Formula & Space group & Functional & Depth of the opposite-spin VBM below the overall VBM [eV] & Opposite-spin conduction band edge above the CBM [eV] \\
\hline
monoclinic In$_{3}$NpCl$_{7}$ & Cm, no. 8 & r²SCAN+U & 0.16 & 0.90 \\